tetragonal intermetallic PtAg5 (P4/mmm) / rev-vdW-DF2 (remark: doubtful: it includes the strain energy of another functional's geometry) / enthalpy of formation 0.0 eV/atom
monoclinic sodium iridate (C2/m) / PBE0 / enthalpy of formation -1.2 eV/atom
orthorhombic yttrium gold telluride YAuTe2 (Imm2) / r²SCAN+rVV10 / enthalpy of formation -1.0 eV/atom
Ni2.25Fe0.75Ge (Pm-3m), random alloy / r2SCAN / enthalpy of formation -0.2 eV/atom
tetragonal dysprosium ruthenium silicide DyRu2Si2 (I4/mmm) / r2SCAN / enthalpy of formation -1.0 eV/atom
MgTe (R-3m) / r²SCAN+rVV10 / enthalpy of formation -1.0 eV/atom; vs experiment: MgTe (phase not stated): formation enthalpy = -50 kcal/mol (298 K)
Ti2Ni3 (C2/m) / SevenNet-l3i5 (machine-learned potential) / enthalpy of formation -0.4 eV/atom
Al9Ni4Pt2 (R3) / r2SCAN / enthalpy of formation -0.8 eV/atom
orthorhombic AlGa3P2AsSb (Pmm2) / SCAN / enthalpy of formation -0.4 eV/atom
MgTe2O5 (Pbcn) / BLYP / enthalpy of formation -1.5 eV/atom
Sr3GeO5 (I4cm) / r2SCAN / enthalpy of formation -2.8 eV/atom
YNiPdIn (F-43m) / r2SCAN / enthalpy of formation -0.6 eV/atom
wurtzite beryllium telluride / r²SCANh / enthalpy of formation -0.5 eV/atom
tetragonal mercury cadmium sulfide HgCdS2 (P-4m2) / r²SCAN+rVV10 / enthalpy of formation -0.5 eV/atom
tetragonal intermetallic Pt12Al3Ga (P-42m) / r2SCAN / enthalpy of formation -0.7 eV/atom
CaMo2B6 (Immm) / r2SCAN / enthalpy of formation -0.4 eV/atom